First-principles data

r2SCAN gives hexagonal CuV₃Ta₂ (P6₃/mmc, hexagonal) an unscreened Drude plasma energy of 2.93 eV, a lowest unscreened intraband plasma energy over electric-field directions of 2.88 eV, a lowest plasmon excitation energy of 19.66 eV, a plasmonic figure of merit −ε′/ε″ at 633 nm of 0.00, a solar absorptance at zero transmittance of 37 % and a luminous transmittance of a 10 nm thick film of 17 %.

r2SCAN predicts that BaAgIn2Sn (I4mm) has an unscreened Drude plasma energy of 3.69 eV, a lowest unscreened intraband plasma energy over electric-field directions of 1.72 eV, a lowest plasmon excitation energy of 10.80 eV, a plasmonic figure of merit −ε′/ε″ at 633 nm of 0.18, a solar absorptance at zero transmittance of 41 % and a luminous transmittance of a 10 nm thick film of 19 %.

r²SCAN+rVV10 gives trigonal Ta₂CTeS (P3m1, trigonal) an unscreened Drude plasma energy of 2.20 eV, a lowest unscreened intraband plasma energy over electric-field directions of 0.62 eV, a lowest plasmon excitation energy of 21.28 eV, a solar absorptance at zero transmittance of 50 % and a width of the energy range where the principal components of Re ε differ in sign of 0.00 eV.

r2SCAN predicts that cubic Rh₂ScSb (Fm3̄m, cubic) has an unscreened Drude plasma energy of 4.27 eV, a lowest plasmon excitation energy of 15.68 eV, a solar absorptance at zero transmittance of 54 %, a luminous transmittance of a 10 nm thick film of 33 % and an absorptive part ε_2 of the interband dielectric function averaged from 800 to 2500 nm of 11.

r2SCAN gives hexagonal GaRhTa (P6̄m2, hexagonal) an unscreened Drude plasma energy of 5.77 eV, a lowest unscreened intraband plasma energy over electric-field directions of 4.81 eV, a lowest plasmon excitation energy of 14.10 eV, a solar absorptance at zero transmittance of 45 %, a luminous transmittance of a 10 nm thick film of 17 % and a width of the energy range where the principal components of Re ε differ in sign of 0.00 eV.

r2SCAN gives hexagonal SnGa₂In₃Ba₅ (P6̄m2, hexagonal) an unscreened Drude plasma energy of 1.92 eV, a lowest unscreened intraband plasma energy over electric-field directions of 1.34 eV, a lowest plasmon excitation energy of 9.89 eV, a solar absorptance at zero transmittance of 48 %, a luminous transmittance of a 10 nm thick film of 26 % and a width of the energy range where the principal components of Re ε differ in sign of 0.00 eV.

r2SCAN gives CaLaPd4Ga2 (P-6m2) an unscreened Drude plasma energy of 5.15 eV, a lowest unscreened intraband plasma energy over electric-field directions of 4.13 eV, a lowest plasmon excitation energy of 11.15 eV, a plasmonic figure of merit −ε′/ε″ at 633 nm of 0.62, a solar absorptance at zero transmittance of 37 % and a luminous transmittance of a 10 nm thick film of 45 %.

r2SCAN predicts that monoclinic PtRh₂Mo₂ (C2/c, monoclinic) has an unscreened Drude plasma energy of 3.72 eV, a lowest unscreened intraband plasma energy over electric-field directions of 3.45 eV, a lowest plasmon excitation energy of 10.57 eV, a plasmonic figure of merit −ε′/ε″ at 633 nm of 0.02, a solar absorptance at zero transmittance of 32 % and a luminous transmittance of a 10 nm thick film of 9 %.

r2SCAN gives tetragonal ordered BaZnGe₀.₅Si₀.₅ (P4mm, tetragonal) an unscreened Drude plasma energy of 2.40 eV, a lowest unscreened intraband plasma energy over electric-field directions of 0.62 eV, a lowest plasmon excitation energy of 11.31 eV, a solar absorptance at zero transmittance of 53 %, a luminous transmittance of a 10 nm thick film of 18 % and a width of the energy range where the principal components of Re ε differ in sign of 0.14 eV.

r2SCAN gives tetragonal SnPd₆SbTe (I4mm, tetragonal) an unscreened Drude plasma energy of 3.59 eV, a lowest unscreened intraband plasma energy over electric-field directions of 2.10 eV, a lowest plasmon excitation energy of 14.25 eV, a plasmonic figure of merit −ε′/ε″ at 633 nm of 0.57, a solar absorptance at zero transmittance of 35 % and a luminous transmittance of a 10 nm thick film of 25 %.

r2SCAN gives hexagonal AlPtMn (P6₃/mmc, hexagonal) an unscreened Drude plasma energy of 6.47 eV, a lowest unscreened intraband plasma energy over electric-field directions of 6.29 eV, a lowest plasmon excitation energy of 17.78 eV, a plasmonic figure of merit −ε′/ε″ at 633 nm of 0.25, a solar absorptance at zero transmittance of 37 % and a luminous transmittance of a 10 nm thick film of 30 %.

r2SCAN predicts that orthorhombic Mg₁₁Ca₃ (Immm, orthorhombic) has an unscreened Drude plasma energy of 4.40 eV, a lowest unscreened intraband plasma energy over electric-field directions of 4.17 eV, a lowest plasmon excitation energy of 10.00 eV, a plasmonic figure of merit −ε′/ε″ at 633 nm of 1.6, a solar absorptance at zero transmittance of 20 % and a luminous transmittance of a 10 nm thick film of 34 %.

r2SCAN predicts that hexagonal Ag₂Ni₃Ba (P6/mmm, hexagonal) has an unscreened Drude plasma energy of 3.31 eV, a lowest unscreened intraband plasma energy over electric-field directions of 2.97 eV, a lowest plasmon excitation energy of 9.22 eV, a plasmonic figure of merit −ε′/ε″ at 633 nm of 0.13, a solar absorptance at zero transmittance of 43 % and a luminous transmittance of a 10 nm thick film of 28 %.

r2SCAN gives MgZn2Ga8 (C2/m) an unscreened Drude plasma energy of 8.71 eV, a lowest unscreened intraband plasma energy over electric-field directions of 8.26 eV, a lowest plasmon excitation energy of 13.61 eV, a plasmonic figure of merit −ε′/ε″ at 633 nm of 1.9, a solar absorptance at zero transmittance of 11 % and a luminous transmittance of a 10 nm thick film of 9 %.

r2SCAN predicts that orthorhombic InZn₄ (Cmcm, orthorhombic) has an unscreened Drude plasma energy of 8.85 eV, a lowest unscreened intraband plasma energy over electric-field directions of 7.84 eV, a lowest plasmon excitation energy of 11.61 eV, a plasmonic figure of merit −ε′/ε″ at 633 nm of 1.5, a solar absorptance at zero transmittance of 13 % and a luminous transmittance of a 10 nm thick film of 11 %.

r2SCAN gives cubic RuNiNb₆ (Pm3̄, cubic) an unscreened Drude plasma energy of 3.42 eV, a lowest plasmon excitation energy of 21.66 eV, a plasmonic figure of merit −ε′/ε″ at 633 nm of 0.24, a solar absorptance at zero transmittance of 31 %, a luminous transmittance of a 10 nm thick film of 11 % and an absorptive part ε_2 of the interband dielectric function averaged from 800 to 2500 nm of 71.

r2SCAN predicts that orthorhombic Zn₂RhSc₆ (Immm, orthorhombic) has an unscreened Drude plasma energy of 1.64 eV, a lowest unscreened intraband plasma energy over electric-field directions of 1.39 eV, a lowest plasmon excitation energy of 12.99 eV, a plasmonic figure of merit −ε′/ε″ at 633 nm of 0.15, a solar absorptance at zero transmittance of 43 % and a luminous transmittance of a 10 nm thick film of 27 %.

r2SCAN predicts that cubic CrPd₃S₄ (P4̄3m, cubic) has an unscreened Drude plasma energy of 2.97 eV, a lowest plasmon excitation energy of 0.79 eV, a width of the transparency window above the plasmon of 0.00 eV, a solar absorptance at zero transmittance of 61 %, a luminous transmittance of a 10 nm thick film of 42 % and an absorptive part ε_2 of the interband dielectric function averaged from 800 to 2500 nm of 7.0.

r2SCAN gives Hf2NbGe2 (P4/mbm) an unscreened Drude plasma energy of 3.55 eV, a lowest unscreened intraband plasma energy over electric-field directions of 3.35 eV, a lowest plasmon excitation energy of 18.78 eV, a solar absorptance at zero transmittance of 48 %, a luminous transmittance of a 10 nm thick film of 29 % and a width of the energy range where the principal components of Re ε differ in sign of 0.00 eV.

r2SCAN predicts that Rh2PdSb (I4/mmm) has an unscreened Drude plasma energy of 5.22 eV, a lowest unscreened intraband plasma energy over electric-field directions of 4.62 eV, a lowest plasmon excitation energy of 20.68 eV, a plasmonic figure of merit −ε′/ε″ at 633 nm of 0.34, a solar absorptance at zero transmittance of 37 % and a luminous transmittance of a 10 nm thick film of 24 %.

r2SCAN predicts that TiTaCrCo (F-43m) has an unscreened Drude plasma energy of 3.16 eV, a lowest plasmon excitation energy of 10.63 eV, a solar absorptance at zero transmittance of 39 %, a luminous transmittance of a 10 nm thick film of 13 % and an absorptive part ε_2 of the interband dielectric function averaged from 800 to 2500 nm of 51.

r2SCAN predicts that monoclinic Sn₄Pt₃ (C2/m, monoclinic) has an unscreened Drude plasma energy of 4.81 eV, a lowest unscreened intraband plasma energy over electric-field directions of 3.26 eV, a lowest plasmon excitation energy of 15.00 eV, a plasmonic figure of merit −ε′/ε″ at 633 nm of 0.02, a solar absorptance at zero transmittance of 40 % and a luminous transmittance of a 10 nm thick film of 19 %.

r2SCAN gives tetragonal Ga₄Cu₃RhSr₂ (P4̄m2, tetragonal) an unscreened Drude plasma energy of 5.01 eV, a lowest unscreened intraband plasma energy over electric-field directions of 3.58 eV, a lowest plasmon excitation energy of 12.71 eV, a plasmonic figure of merit −ε′/ε″ at 633 nm of 1.0, a solar absorptance at zero transmittance of 30 % and a luminous transmittance of a 10 nm thick film of 35 %.

r2SCAN gives Ca2IrAuN (P4/mmm) an unscreened Drude plasma energy of 5.16 eV, a lowest unscreened intraband plasma energy over electric-field directions of 3.26 eV, a lowest plasmon excitation energy of 13.45 eV, a plasmonic figure of merit −ε′/ε″ at 633 nm of 0.44 and a solar absorptance at zero transmittance of 42 %.

r2SCAN gives ScNiC2 (P4/nmm) an unscreened Drude plasma energy of 3.94 eV, a lowest plasmon excitation energy of 14.05 eV, a plasmonic figure of merit −ε′/ε″ at 633 nm of 0.05, a solar absorptance at zero transmittance of 51 %, a luminous transmittance of a 10 nm thick film of 30 % and a width of the energy range where the principal components of Re ε differ in sign of 0.00 eV.

r2SCAN predicts that Ca3Ag8 (Im-3m) has an unscreened Drude plasma energy of 3.72 eV, a lowest plasmon excitation energy of 8.38 eV, a plasmonic figure of merit −ε′/ε″ at 633 nm of 1.7, a solar absorptance at zero transmittance of 22 %, a luminous transmittance of a 10 nm thick film of 45 % and an absorptive part ε_2 of the interband dielectric function averaged from 800 to 2500 nm of 48.

r2SCAN predicts that hexagonal Ag₃Cu₂Y₃ (P6̄2m, hexagonal) has an unscreened Drude plasma energy of 3.33 eV, a lowest unscreened intraband plasma energy over electric-field directions of 3.14 eV, a lowest plasmon excitation energy of 11.45 eV, a plasmonic figure of merit −ε′/ε″ at 633 nm of 0.38, a solar absorptance at zero transmittance of 36 % and a luminous transmittance of a 10 nm thick film of 38 %.

r²SCAN+rVV10 gives rhombohedral La₈As₃PSe₄ (R3̄m, rhombohedral) an unscreened Drude plasma energy of 4.05 eV, a lowest unscreened intraband plasma energy over electric-field directions of 3.93 eV, a lowest plasmon excitation energy of 1.48 eV, a width of the transparency window above the plasmon of 0.54 eV, a solar absorptance at zero transmittance of 58 % and a luminous transmittance of a 10 nm thick film of 68 %.

r2SCAN predicts that NbCrB (Pnma) has an unscreened Drude plasma energy of 3.35 eV, a lowest unscreened intraband plasma energy over electric-field directions of 2.93 eV, a lowest plasmon excitation energy of 22.46 eV, a solar absorptance at zero transmittance of 42 %, a luminous transmittance of a 10 nm thick film of 17 % and a width of the energy range where the principal components of Re ε differ in sign of 0.00 eV.

r2SCAN gives monoclinic GaTi₂Ge (P2₁/m, monoclinic) an unscreened Drude plasma energy of 3.37 eV, a lowest unscreened intraband plasma energy over electric-field directions of 2.68 eV, a lowest plasmon excitation energy of 17.29 eV, a solar absorptance at zero transmittance of 48 %, a luminous transmittance of a 10 nm thick film of 26 % and a width of the energy range where the principal components of Re ε differ in sign of 0.00 eV.

r2SCAN predicts that tetragonal Zn₅CuPt₄ (P4/mmm, tetragonal) has an unscreened Drude plasma energy of 6.81 eV, a lowest unscreened intraband plasma energy over electric-field directions of 6.34 eV, a plasmonic figure of merit −ε′/ε″ at 633 nm of 0.71, a solar absorptance at zero transmittance of 31 %, a luminous transmittance of a 10 nm thick film of 33 % and a width of the energy range where the principal components of Re ε differ in sign of 0.00 eV.

r2SCAN predicts that Sc6AgZn5 (Cmmm) has an unscreened Drude plasma energy of 3.97 eV, a lowest unscreened intraband plasma energy over electric-field directions of 3.73 eV, a lowest plasmon excitation energy of 12.88 eV, a solar absorptance at zero transmittance of 48 %, a luminous transmittance of a 10 nm thick film of 32 % and a width of the energy range where the principal components of Re ε differ in sign of 0.00 eV.